Simulation summary

- cesium tin iodide in #62: DFT-PBE (remark: it relaxed far from the starting structure) unit-cell volume 972.4 Å³, number of formula units Z 4
- AgInIrMg in #216: AM05 unit-cell volume 268.1 Å³, number of formula units Z 4, volume per atom 16.75 Å³
- Al5Rh6Ti in #65: PET-MAD-S 1.6 (machine-learned potential) unit-cell volume 324.6 Å³, number of atoms in the cell 24, volume per atom 13.53 Å³
- NbVN2 in Pmm2: SCAN unit-cell volume (4 atoms) 39.31 Å³, volume per atom 9.828 Å³
- AgCoHf4 in #123: SevenNet-l3i5 (machine-learned potential) unit-cell volume (6 atoms) 114.4 Å³
- Cl2F5LaPb2 in #12: r2SCAN+rVV10 unit-cell volume (Z = 4) 681.6 Å³
- MgPb2Te4Zn in #160: r2SCAN+rVV10+SOC unit-cell volume (hexagonal axes) 890.5 Å³, number of formula units Z 3
- C14 ScMn2 in P63/mmc: DFT (r2SCAN) unit-cell volume (12 atoms) 200.8 Å³
- LiO3Y2 in #71: DFT (r2SCAN) unit-cell volume 142.3 Å³, number of atoms in the cell 12
- PbTh in #194: DFT (r2SCAN) unit-cell volume 136.1 Å³, number of formula units Z 2
- MoNi3Ru3Ti in #99: revTPSS unit-cell volume 101.6 Å³, number of formula units Z 1
- TaCoRuAl5 in Pmm2: MACE-MPA-0 (machine-learned potential) (remark: doubtful: it relaxed to a cell whose proportions differ from the given one's by over 8%) unit-cell volume (8 atoms) 115.1 Å³
- GeIr2O7 in #113: r2SCAN+rVV10 unit-cell volume (80 atoms) 842.4 Å³
- HfPd8 in #139: DFT (r2SCAN) unit-cell volume (18 atoms) 275.9 Å³
- Hf8O13 in #148: PET-MAD-S 1.6+D3(BJ) (machine-learned potential) unit-cell volume (hexagonal axes) 881.4 Å³, number of formula units Z 3
- AsSeS in C2/m: optB86b-vdW unit-cell volume 269.0 Å³, number of atoms in the cell 12